First-principles data

[r²SCAN] Na2MnGaS4 (I-4): volume of the conventional unit cell = 346.4 Å³, number of formula units Z = 2
[r²SCAN] Gd2Pt15In3 (R-3m): cell volume V (hexagonal axes, Z = 3) = 1003 Å³
[r²SCAN] ScAlGeO (R-3m): volume of the unit cell (hexagonal axes) = 389.4 Å³, number of formula units Z = 6
[r2SCAN+rVV10] W2SeS3 (P-6m2, #187): unit cell volume = 224.6 Å³, number of atoms in the cell = 12
[PET-OMat-S (machine-learned potential)] alpha-titanium(III) oxide: cell volume V (hexagonal axes) = 317.6 Å³, number of atoms in the cell = 30, volume per atom = 10.59 Å³
[MACE-MPA-0 (machine-learned potential)] FeCu7 (Fm-3m, #225): conventional cell volume = 387.9 Å³, number of formula units Z = 4
[r²SCAN] LaCuAg3Si2 (Amm2, #38): volume of the conventional unit cell (14 atoms) = 255.3 Å³
[PBEsol] AlInAsSb (Pmm2): volume of the conventional unit cell = 113.6 Å³, number of atoms in the cell = 4, volume per atom = 28.40 Å³